Computed values

We ran r²SCAN on half-Heusler MgCuSb (F-43m) and found that its unit cell volume is 237.0 Å³ and its number of atoms in the cell is 12.

We ran GGA-PBEsol on PbCs2ClI5 (#107) and found that its unit cell volume (Z = 2) is 756.7 Å³.

We ran r2SCAN+rVV10 on W2S3Te (#26) and found that its unit cell volume (12 atoms) is 241.1 Å³.

We ran PET-MAD-S 1.6 (machine-learned potential) on V2HfC2 (#166) and found that its unit cell volume (hexagonal axes) is 172.7 Å³, its number of atoms in the cell is 15 and its volume per atom is 11.52 Å³.

We ran SevenNet-0 (machine-learned potential) on HfTiNbPd (P4mm) (remark: doubtful: it relaxed to a cell whose proportions differ from the given one's by over 8%) and found that its unit cell volume is 71.77 Å³ and its number of formula units Z is 1.

When Bi2Be2LiNa (#164) is calculated with GGA-PBEsol, the unit cell volume is 125.1 Å³, the number of formula units Z is 1 and the volume per atom is 20.85 Å³.

We ran HSE on LiZn(CO3)(OH) (#31) and found that its unit cell volume (Z = 2) is 169.6 Å³ and its volume per atom is 10.60 Å³.

When Ca2Al2Te2S3 (P-3m1) is calculated with r²SCAN, the unit cell volume (Z = 1) is 248.9 Å³.